We ran PBEsol on Cd6S3Se2Te [Cm] and found that its unit cell volume is 657.3 Å³ and its number of formula units Z is 2. When AuInHfF6 [P-42m] is calculated with r2SCAN, the unit cell volume (Z = 4) is 659.9 Å³. When SiAs2Se7 [P2_1/c] is calculated with r2SCAN+rVV10, the cell volume is 1096 Å³, the number of formula units Z is 4 and the volume per atom is 27.40 Å³. When Rb3Ag3Bi2 [R-3m] is calculated with r2SCAN, the unit-cell volume (hexagonal axes, Z = 3) is 843.8 Å³. We ran SevenNet-0 (machine-learned potential) on KScNb2O6 [P4/mmm] and found that its unit cell volume (10 atoms) is 130.7 Å³ and its volume per atom is 13.07 Å³. When TaNbS5 [I4mm] is calculated with PBEsol, the cell volume (14 atoms) is 470.4 Å³ and the volume per atom is 33.60 Å³. We ran HSE06 on Tl3TaO4 [P2_1] and found that its unit cell volume is 377.6 Å³, its number of atoms in the cell is 16 and its volume per atom is 23.60 Å³. When Au2RuO3 [C2/m] is calculated with r2SCAN, the volume of the conventional unit cell (24 atoms) is 341.0 Å³.